## CrLiBr4, neutral Cr vacancy in a sheet, 36 atoms per supercell, pure elements as reference
DFT (r2SCAN) results
ΔEf: 6.25 eV

## monoclinic AuSbOS (#4)
hybrid DFT (HSE06) results
calculated Eg^dir: 2.79 eV
calculated band gap with SOC: 2.63 eV
calculated lowest direct energy gap with spin–orbit effects: 2.65 eV

## hexagonal Cr2TaB6 (#191)
DFT (r2SCAN) results
total magnetic moment per atom: 0.00 μB per atom

## orthorhombic RhRu3Y4 (#47)
DFT (r2SCAN) results
remark: metallic, and in good metals electrons carry most of the heat
bulk/shear modulus ratio: 2.37
vl: 4.79 km s⁻¹
shear wave velocity: 2.49 km s⁻¹
vm: 2.79 km s⁻¹
Debye temperature (ΘD): 308 K
minimum lattice thermal conductivity: 0.75 W/(m·K)

## trigonal ULiRbBr6 (#163)
r2SCAN+U results
hull distance: 16 meV atom⁻¹
mass density: 3.95 g/cc

## tetragonal Pd2BiO4 (#88)
DFT (r2SCAN) results
ε″ (interband, 0.5 eV): 17
ε″ (interband, 0.75 eV): 4.6
ε″ (interband, 1 eV): 4.5
ε″ (interband, 1.25 eV): 5.7
ε″ (interband, 1.5 eV): 6.1
ε″ (interband, 2 eV): 5.7

## magnesium sulfide (100) [Fm-3m]/iron disulfide (100) [Pa-3] heterojunction
r2SCAN+rVV10 with HSE06 band edges results
valence-band offset (film minus the substrate): -0.437 eV
conduction-band offset (film minus the substrate): 1.16 eV

## hexagonal PdCaGe (#189)
DFT (r2SCAN) results
mean Bader charge on calcium atoms: 1.36 e
mean Bader charge on palladium atoms: -0.98 e
mean Bader charge on germanium atoms: -0.38 e

## tetragonal Al2Cu2NiRhNb2 (#115)
DFT (LDA) results
calculated band gap: 0.00 eV

## pyrochlore lanthanum zirconate, Nb-on-Zr substitution
r2SCAN with HSE06 band edges results
unpaired electron count at charge +1: 0.00
unpaired electron count at charge 0: 1
unpaired electron count at charge -1: 0.00
unpaired electron count at charge -2: 1
unpaired electron count at charge -3: 0.00

## orthorhombic ZnCaSrP2 (#36)
DFT (r2SCAN) results
calculated nonpolar reference bandgap: 0.76 eV

## MgTl2SiTeSe3 (Cm)
HSEsol results
remark: doubtful: it includes the strain energy of another functional's geometry
mixing enthalpy with respect to I-42m MgTl2SiTe4 and I-42m MgTl2SiSe4: 5.414 meV atom⁻¹

## orthorhombic VMgFrF6 (#74)
hybrid DFT (HSE06) results
calculated band gap: 3.76 eV

## aluminum arsenide (110) [F-43m]/rubidium selenide (110) [Fm-3m] heterojunction
r2SCAN+rVV10 with HSE06 band edges results
valence-band offset (film minus the substrate): 1.15 eV
conduction-band offset (film minus the substrate): 0.499 eV

## interface between erbium arsenide and indium phosphide (100)
r2SCAN with HSE06 band edges results
remark: this method failed a lab check: a barrier's change between two contacts on one III–V crystal; this method failed a lab check: a barrier's change between two nitrides or other such compounds on Si or Ge; 4f levels left out
electron barrier height: -0.297 eV
hole barrier height: 1.63 eV

## tetragonal ordered IrIn0.5Al0.5 (#123)
DFT (r2SCAN) results
average Bader volume per Ir atom: 21.1 Å³
average Bader volume per In atom: 13.9 Å³
average Bader volume per Al atom: 4.2 Å³

## CaPt3B (P-6m2)
MACE-MPA-0 (machine-learned potential) results
stiffness matrix element C44: 21.88 GPa
polycrystalline Poisson's ratio ν (Hill average): 0.355

## trigonal Na2KH3 (#164)
DFT (r2SCAN) results
hole effective mass in the ab plane: 2.5 m_0
hole eff. mass (c direction): 2.6 m_0

## monoclinic Sn2Au5Ag5 (#12)
DFT (r2SCAN) results
bare plasma frequency ωpl: 6.19 eV
rms Fermi velocity ⟨v_F²⟩^(1/2): 9.62 ×10⁵ m/s
ρλ: 12.9 ×10⁻¹⁶ Ω m²
smallest principal plasma frequency: 5.79 eV
largest principal plasma frequency: 6.51 eV
ρλ product along the best axis: 12.0 ×10⁻¹⁶ Ω m²

## monoclinic Cr3GaLi4O8 (#10)
DFT (r2SCAN) results
Weiss constant θ: -239 K
bandwidth of spin-wave excitations: 42 meV
speed of the fastest magnons: 11 km s⁻¹

## Sr2NBr (R-3m), at 300 K
DFT (r2SCAN) results
size of cubic forces relative to harmonic forces in per cent for classical thermal motion: 17
percent 4-phonon contribution to τ⁻¹ of heat-carrying phonons: 11
off-diagonal contribution to lattice thermal conductivity in percent: 4

## cubic lithium tetrafluoroantimonate (#198)
DFT (r2SCAN) results
hull distance: 0.0 meV atom⁻¹
cohesive energy: 3.99 eV per atom
mass density: 4.24 g/cc
DFT+SOC formation energy: -2.713 eV per atom

## wolframite-type indium tantalate, temperature: 300, grain: 20, mass of: Ta, mass: 114.8
Boltzmann equation in r2SCAN, with Ta's mass set to 114.8 results
share of κ_lat due to interband phonon tunnelling at 300 K (r2SCAN, Boltzmann equation, mass substitution on one element): 2.78 %
four-phonon contribution to the total scattering rate of heat-carrying phonons at 300 K with one element's mass modified (BTE, r2SCAN): 3.6 %
mean free path above which phonons carry half of the heat at 300 K (Boltzmann transport equation, r²SCAN, altered mass for one element): 47.7 nm
κph,a (300 K, r2SCAN BTE, modified mass for one atomic species): 12.81 W/(m·K)
b-axis lattice thermal conductivity at 300 K (BTE, r2SCAN) with the atomic mass of one element changed: 9.29 W/(m·K)
c-axis lattice thermal conductivity at 300 K from the Boltzmann transport equation in r2SCAN with the atomic mass of one element altered: 15.59 W/(m·K)

## monoclinic C14H14O7Zn (#4)
r2SCAN+rVV10 results
B0: 20 GPa

## monoclinic Ir3PaK2O12 (#5)
hybrid DFT (HSE06) results
calculated Eg^dir: 0.65 eV

## monoclinic NbInCaO5 (#15)
DFT (r2SCAN) results
electric field gradient Vzz at Ca: 5.02 ×10²¹ V/m²
Ca quadrupolar asymmetry parameter ηQ: 0.40
Ca quadrupolar coupling magnitude: 4.95 MHz
highest-frequency Ca NQR line: 1.04 MHz
electric field gradient Vzz at In: 8.06 ×10²¹ V/m²
In quadrupolar asymmetry parameter ηQ: 0.48

## rhombohedral PuUCl6 (#148)
r2SCAN+U results
DOS effective mass md* of the conduction band: 4.5 m_0
effective density of states at the conduction band edge at 300 K: 2.4e+20 per cm³
CB1–CB2 separation within the CBM spin channel: 0.00 eV
ΔE from CBM to opposite-spin CBM: 1.69 eV
hole mass: 39 m_0
hole DOS mass mdh: 15 m_0

## tetragonal RaCs2Br4 (#122)
hybrid DFT (HSE06) results
calculated Eg^dir: 5.34 eV
calculated band gap with SOC: 5.19 eV
calculated lowest direct energy gap with spin–orbit effects: 5.19 eV

## natroxalate (sodium oxalate)
r2SCAN+rVV10 results
total magnetic moment per atom: 0.00 μB per atom

## rhombohedral BiAgP2Se6 (#146)
DFT (r2SCAN) results
mass density: 5.21 g/cc
formation energy ΔEcp relative to the most competing phases: -20 meV atom⁻¹
cohesive energy: 2.96 eV per atom

## monoclinic SnNiAs (#14)
DFT (r2SCAN) results
N_3d(EF) of Ni in states/(eV·Ni atom): 0.19
N_5s(EF) of Sn in states/(eV·Sn atom): 0.031
N_5p(EF) of Sn in states/(eV·Sn atom): 0.11
N_4s(EF) of As in states/(eV·As atom): 0.014
N_4p(EF) of As in states/(eV·As atom): 0.20

## hexagonal Sn2NiZr6 (#189)
DFT (r2SCAN) results
absorptive part ε2 of the interband dielectric function averaged from 800 to 2500 nm: 30